Simulation summary

Crystal  Space group  Method  Remark  Unit cell volume (hexagonal axes, Z = 3) [Å³]  Volume per atom [Å³]
TiNbMo2O6  R3  CHGNet 0.3.0 (machine-learned potential)  doubtful: it relaxed to a cell whose proportions differ from the given one's by over 8%  357.5  11.92